DFT results

Calculations on tetragonal CsSbSr [#129] with the RPA on formation and cohesion (on PBEsol's orbitals) yield a RPA atomization energy per atom of 2.56 eV/atom and a formation energy from exact exchange plus RPA correlation (EXX+RPA) of -0.94 eV/atom. With the RPA on formation and cohesion (on PBEsol's orbitals), we obtain for trigonal Al₂Si₂Y [#164] a RPA atomization energy per atom of 4.23 eV/atom and a formation energy from exact exchange plus RPA correlation (EXX+RPA) of -0.41 eV/atom. Calculations on cubic BeTi [#221] with the RPA on formation and cohesion (on PBEsol's orbitals) yield a RPA atomization energy per atom of 3.94 eV/atom. With the RPA on formation and cohesion (on PBEsol's orbitals), we obtain for cubic AlY [#221] a RPA atomization energy per atom of 4.09 eV/atom and a formation energy from exact exchange plus RPA correlation (EXX+RPA) of -0.47 eV/atom. Calculations on hexagonal PRuTi [#189] with the RPA on formation and cohesion (on PBEsol's orbitals) yield a RPA atomization energy per atom of 5.77 eV/atom.